formula; symmetry; system; method; remark; conduction-band effective mass [m0]
LaSbS3; P21/c; -; r2SCAN+rVV10; -; 1.20
orthorhombic PaS₂I; Pmmn; -; r2SCAN+rVV10; -; 3.90
monoclinic CdTeAt; C2/m; -; r2SCAN+rVV10; -; 0.22
C10H12AgN5O3; C2/c; -; r2SCAN+rVV10; -; 19.00
monoclinic TlLa₂NiO₆; P2₁/c; -; r2SCAN+U; -; 1.40
rhombohedral Li₂TcBr₆; R3̄; -; r2SCAN+rVV10; -; 5.60
aluminum nitride; -; -; PBEsol; -; 0.29
orthorhombic Li₇(NH)₃(NH₂); Pna2₁; -; r2SCAN; -; 0.56
monoclinic SiTeS; P2₁/c; -; r2SCAN+rVV10, without spin-orbit coupling, over all directions; -; 0.70
cubic NaAg₃ZrSe₄; P4̄3m; -; BLYP; -; 0.27
triclinic barium tetraphosphate; P1; -; r2SCAN; -; 0.52
trigonal Sr₃Cu₂RhO₉; P3̄m1; -; r2SCAN; -; 0.43
orthorhombic SrCa₂MoN₄; Pmn2₁; -; PBEsol; -; 0.92
orthorhombic Ba₂Sr₂SeSTe₂; Pmm2; 1/1 SL; LDA; -; 0.35
monoclinic TiGeSi₂O₈; Pm; -; HSE06; -; 1.07
orthorhombic C₂N₂Te₂; P2₁2₁2₁; pressure: 4 GPa; HSE06+D3; -; 1.21
trigonal InCrVCl₆; P312; -; r2SCAN+U+rVV10; -; 2.90
triclinic TiTa₃(PO₄)₆; P1; -; r2SCAN+U; -; 7.20
tetragonal MgZn₃Te₄; I4̄2m; -; r2SCAN+rVV10; -; 0.15
rhombohedral GeBi₂Se₄; R3m; -; HSE06; -; 0.22
orthorhombic GaB₃N₄; Imm2; pressure: 2 GPa; LDA; -; 0.47
monoclinic Sr₃CeNp₂N₆; C2/m; -; r2SCAN; -; 1.30
monoclinic EuHf(AsO₄)₂; C2; -; r2SCAN; -; 0.59
monoclinic CsNaNb₂O₆; Pm; -; r2SCAN; doubtful; 0.55
AgPbSeF; P4/nmm; -; optB88-vdW; doubtful; 0.82
orthorhombic Cs₂InAs; Amm2; -; r2SCAN+rVV10; -; 1.00
rhombohedral MgLa₂Te₄; R3̄m; -; LDA; -; 0.55
triclinic C₁₈H₁₀Cl₂O₂S₂; P1̄; pressure: 1 GPa; r2SCAN+D3(BJ); doubtful; 4.94
Y2NiRhO6; C2/m; -; r2SCAN+U; -; 3.20
MgHgZn2Te4; R3m; -; r2SCAN; -; 0.09
trigonal NaLaEuH₆; P3; -; r2SCAN; -; 0.99
NaLi5Br6; C2/m; -; r2SCAN; -; 0.37